Simulation summary

- Li₂PdO₂ (Immm, no. 71), Li vacancy: r2SCAN with HSE06 band edges (remark: further charges may be stable) (0/-) acceptor level above the valence band 0.81 eV, (0/-) acceptor level below the conduction band 2.38 eV
- BaCuSF (P4/nmm, no. 129), S-on-F antisite defect: HSE06 hybrid DFT (remark: further charges may be stable) (0/-) acceptor level above the valence band 0.12 eV, (0/-) acceptor level below the conduction band 2.64 eV
- hafnon (HfSiO₄), F interstitial defect: r2SCAN with HSE06 band edges (remark: further charges may be stable) (0/-) acceptor level above the valence band 2.35 eV, (0/-) acceptor level below the conduction band 4.89 eV
- w-AlN, Al-site Zr adjacent to Al-site Si: HSE06 hybrid DFT (remark: the host may rearrange around Si_Al–Zr_Al(-1)) (0/-) acceptor level above the valence band 4.99 eV, (0/-) acceptor level below the conduction band 0.60 eV
- La₃CuSiSe₇ (P6₃, no. 173), Cu-on-La antisite defect: HSE06 hybrid DFT (remark: further charges may be stable) (0/-) acceptor level above the valence band 0.21 eV, (0/-) acceptor level below the conduction band 2.07 eV, (-/2-) double acceptor level above the valence band 0.77 eV, (-/2-) double acceptor level below the conduction band 1.51 eV
- a-InGaZnO4, Sr(Zn) center, site-averaged: r2SCAN meta-GGA (remark: the same calculation in HSE06 failed its lab check; a learned potential made the glass) (+/0) donor level above the valence band 0.02 eV
- pyrochlore La2Hf2O7 (Fd-3m), Mg on La's site: r2SCAN with HSE06 band edges (0/-) acceptor level above the valence band 0.88 eV, (0/-) acceptor level below the conduction band 5.11 eV
- baddeleyite-type HfO₂, O-site F adjacent to Hf-site Al: HSE06 hybrid DFT (remark: the host may rearrange around Al_Hf–F_O(+2)) (2+/+) double donor level above the valence band 0.23 eV, (2+/+) double donor level below the conduction band 5.45 eV
- monoclinic ZrO2 (P21/c), Sc on Zr's site next to Sc on Zr's site: r2SCAN meta-GGA (0/2-) transition level above the valence band 0.49 eV
- Ca₃Si₈P₁₄ (P2₁/c, no. 14), Ca vacancy, site 4e at 0.33 0.15 0.83: r2SCAN with HSE06 band edges (remark: further charges may be stable) (-/2-) double acceptor level above the valence band 0.51 eV, (-/2-) double acceptor level below the conduction band 1.01 eV
- chalcopyrite CuBSe₂, Se self-interstitial: r2SCAN with HSE06 band edges (+/0) donor level above the valence band 0.07 eV, (+/0) donor level below the conduction band 2.33 eV, (0/2-) transition level above the valence band 2.06 eV, (0/2-) transition level below the conduction band 0.34 eV
- Ag3BiO3 (I41), interstitial H: r2SCAN with HSE06 band edges (remark: further charges may be stable) (+/-) transition level above the valence band 2.03 eV, (+/-) transition level below the conduction band 0.58 eV
- alpha-quartz GeO₂ (P3₁21, no. 152), O-site N adjacent to O-site N: HSE06 hybrid DFT (remark: the host may rearrange around N_O–N_O(+2)) (2+/+) double donor level above the valence band 1.67 eV, (2+/+) double donor level below the conduction band 3.79 eV
- La2Ag2O2TeSe (P4mm), F on Te's site: HSE06 hybrid DFT (remark: further charges may be stable) (+/-) transition level above the valence band 0.88 eV, (+/-) transition level below the conduction band 1.17 eV
- Ca₄LaO(BO₃)₃ (Cm, no. 8), Ca-on-La antisite defect: r2SCAN with HSE06 band edges (remark: further charges may be stable) (0/-) acceptor level above the valence band 1.35 eV, (0/-) acceptor level below the conduction band 4.71 eV
- Sr₂ZnP₂ (Cmc2₁, no. 36), P self-interstitial: r2SCAN+rVV10 with HSE06 band edges (remark: further charges may be stable) (+/-) transition level above the valence band 0.72 eV, (+/-) transition level below the conduction band 0.82 eV
- hexagonal Ga₂S₃, S-on-Ga antisite defect, site 6a at 0.02 0.36 0.66: HSE06 hybrid DFT (remark: further charges may be stable) (+/-) transition level above the valence band 1.06 eV, (+/-) transition level below the conduction band 1.87 eV, (-/3-) transition level above the valence band 2.03 eV, (-/3-) transition level below the conduction band 0.90 eV
- LaBiO₄ (C2/c, no. 15), La self-interstitial: r2SCAN with HSE06 band edges (remark: further charges may be stable) (3+/+) transition level above the valence band 1.86 eV
- Ca2Al2Hf2O9 (Pbcn), Si on Al's site: r2SCAN with HSE06 band edges (+/0) donor level above the valence band 5.74 eV, (+/0) donor level below the conduction band 1.10 eV
- ZnSnAsP (I2₁2₁2₁, no. 24), As-site O: HSE06 hybrid DFT (+/-) transition level above the valence band 0.72 eV, (+/-) transition level below the conduction band 0.42 eV
- β-Ga₂O₃, Ga-site In adjacent to O-site C: HSE06 hybrid DFT (remark: C_O–In_Ga(+4) may not be converged) (4+/3+) transition level above the valence band 2.08 eV, (4+/3+) transition level below the conduction band 2.10 eV
- ZnIn₂Te₃Se (P1, no. 1), In-site Mg, site 1a at 0.48 0.52 1.0: r2SCAN+rVV10 with HSE06 band edges (0/-) acceptor level above the valence band 0.04 eV, (0/-) acceptor level below the conduction band 1.60 eV
- RbTi₂Br₉ (P2/c, no. 13), Rb-site Tb: r2SCAN+rVV10 with HSE06 band edges (remark: further charges may be stable; 4f levels left out) (2+/+) double donor level above the valence band 1.24 eV, (2+/+) double donor level below the conduction band 1.45 eV, (+/0) donor level above the valence band 2.25 eV, (+/0) donor level below the conduction band 0.45 eV
- amorphous Al2SiO5, C on O's site, mean over sites: HSE06 hybrid DFT (remark: this method failed its lab check; a learned potential made the glass; HSE06 spreads holes too much in silica) (2+/-) transition level above the valence band 2.84 eV, (2+/-) transition level below the conduction band 2.90 eV
- NaZnP (P4/nmm, no. 129), Zn-on-P antisite defect: HSE06 hybrid DFT (2+/+) double donor level above the valence band 0.05 eV, (2+/+) double donor level below the conduction band 1.71 eV, (+/0) donor level above the valence band 0.51 eV, (+/0) donor level below the conduction band 1.25 eV, (0/-) acceptor level above the valence band 1.06 eV, (0/-) acceptor level below the conduction band 0.71 eV
- Ca₅Ga₂Sb₆ (Pbam, no. 55), H interstitial defect: HSE06 hybrid DFT (remark: further charges may be stable) (+/-) transition level above the valence band 0.06 eV, (+/-) transition level below the conduction band 0.31 eV
- LaAlO₃ (Cmcm, no. 63), H interstitial defect: DD-RSH-CAM (+/-) transition level above the valence band 5.46 eV, (+/-) transition level below the conduction band 2.33 eV
- Ba₂MgC₆O₆N₆ (R3̄, no. 148), H interstitial defect: r2SCAN with HSE06 band edges (+/-) transition level above the valence band 3.79 eV, (+/-) transition level below the conduction band 1.90 eV
- columbite-type ZnV₂O₆, vanadium-site Si: r2SCAN with HSE06 band edges (remark: further charges may be stable) (0/-) acceptor level above the valence band 1.32 eV, (0/-) acceptor level below the conduction band 2.19 eV
- MgZnSeS (R3m, no. 160), Se vacancy: r2SCAN with HSE06 band edges (2+/0) transition level above the valence band 1.71 eV, (2+/0) transition level below the conduction band 1.32 eV, (0/-) acceptor level above the valence band 2.76 eV, (0/-) acceptor level below the conduction band 0.26 eV, (-/2-) double acceptor level above the valence band 2.84 eV, (-/2-) double acceptor level below the conduction band 0.18 eV
- InGa₂Te₃ (C2/m, no. 12), In vacancy: r2SCAN+rVV10 with HSE06 band edges (remark: further charges may be stable) (0/-) acceptor level above the valence band 0.07 eV, (0/-) acceptor level below the conduction band 1.54 eV, (-/3-) transition level above the valence band 1.40 eV, (-/3-) transition level below the conduction band 0.22 eV
- CuAu-ordered Ga₀.₅Al₀.₅N, Ga-site vanadium: r2SCAN with HSE06 band edges (2+/+) double donor level above the valence band 1.58 eV, (2+/+) double donor level below the conduction band 2.59 eV, (+/0) donor level above the valence band 2.37 eV, (+/0) donor level below the conduction band 1.79 eV